Calculated properties

We ran PBEsol on monoclinic Sc3SbSe2 (C2/c, #15) and found that its magnetic moment is 0.00 μB/atom.
When monoclinic scandium sesquiselenide (C2/m, #12) is calculated with r2SCAN, the Pugh ratio (K/G) is 1.43, the longitudinal wave speed c_L is 4.74 km s⁻¹, the v_t is 2.85 km s⁻¹, the mean sound speed is 3.15 km s⁻¹, the θ_D is 325 K and the minimum lattice contribution to the thermal conductivity is 0.70 W/mK.
When rhombohedral Rb5InPb8 (R-3m, #166) is calculated with HSE06 + spin-orbit coupling, the ratio of electrical conductivity to relaxation time at room temperature without doping is 0.00036 ×10¹⁸ per Ω m s, the ratio of electrical conductivity to relaxation time at 600 K without doping is 0.13 ×10¹⁸ per Ω m s and the ratio of electrical conductivity to relaxation time at 900 K without doping is 1.1 ×10¹⁸ per Ω m s.
When monoclinic C6H4N2O6 (P21/c, #14) is calculated with r2SCAN+rVV10, the calculated minimum direct band gap is 2.37 eV.
We ran r2SCAN on monoclinic SrRuN3 (P2/m, #10) and found that its magnitude of C_Q(Ru) is 116 MHz and its position of the highest-frequency peak in the ruthenium NQR spectrum is 32.5 MHz.
We ran r2SCAN on La2Pd3PtP4 (P-4m2) and found that its Drude plasma frequency is 3.82 eV, its square root of the mean-square Fermi velocity is 5.91 ×10⁵ m/s, its λ × ρ_0 is 20.6 ×10⁻¹⁶ Ω m², its smallest intraband plasma frequency is 2.52 eV, its largest principal plasma frequency is 4.32 eV and its resistivity × MFP along the best axis is 15.8 ×10⁻¹⁶ Ω m².
When tetragonal Ca4Mg3Au (P4/mmm, #123) is calculated with r2SCAN, the number of electrons in occupied 5d states per Au atom is 9.9 and the gold 5d band centre (filled states only, Fermi level at zero) is -4.61 eV.
When tetragonal Pd15PtCu4 (P4/mmm, #123) is calculated with r2SCAN, the Drude plasma frequency is 5.19 eV, the square root of the mean-square Fermi velocity is 3.64 ×10⁵ m/s, the λ × ρ_0 is 8.62 ×10⁻¹⁶ Ω m², the smallest intraband plasma frequency is 4.80 eV, the largest principal plasma frequency is 5.37 eV and the resistivity × MFP along the best axis is 7.99 ×10⁻¹⁶ Ω m².
We ran r2SCAN on monoclinic MgRh5 (Cm, #8) and found that its number of electrons in occupied 4d states per Rh atom is 8.3 and its rhodium 4d band centre (filled states only, Fermi level at zero) is -2.90 eV.
When conduction-band electrons in orthorhombic Mg2(PO4)Cl (Pna21, #33) is calculated with HSE06 + spin-orbit coupling, the maximum PF/τ at room temperature is 2.7 ×10¹⁰ W/(m K² s), the maximum PF/τ at 600 K is 7.6 ×10¹⁰ W/(m K² s) and the maximum PF/τ at 900 K is 14 ×10¹⁰ W/(m K² s).
We ran r2SCAN on PbCePa2O8 (I-4m2) and found that its density of states effective mass for electrons is 8.5 m_0, its effective conduction band density of states (300 K) is 6.2e+20 per cm³, its energy separation to the next conduction band is 0.03 eV, its m_h* is 1.2 m_0, its valence-band density-of-states effective mass is 2.2 m_0 and its N_v at room temperature is 8e+19 per cm³.
When hexagonal perovskite Ba5Ta4O15 is calculated with r2SCAN, the valence band edge slope dE_v/dT at room temperature with fixed lattice parameters is 0.34 meV/K, the zero-point renormalization of the valence band maximum at fixed lattice parameters is 261 meV and the valence band edge shift at room temperature (fixed lattice) is 316 meV.
We ran r2SCAN+rVV10 on BaTaP (P4/nmm) and found that its interband contribution to ε_2 at 3 eV is 11 and its interband contribution to ε_2 at 5 eV is 6.4.
We ran r2SCAN+rVV10 on tetragonal Cu16Mg7Sn8ReTe32 (I-42m, #121) and found that its magnetic moment is 0.00 μB/atom.
When AlP(001) covered by LaIr2 is calculated with r2SCAN with HSE06 band edges (remark: this method failed its lab check), the electron Schottky barrier is 0.56 eV and the hole Schottky barrier is 1.69 eV.
When orthorhombic K2NaMnBr5 (Cmc21, #36) is calculated with r2SCAN+U+rVV10, the electron effective mass is 2.30 m_0.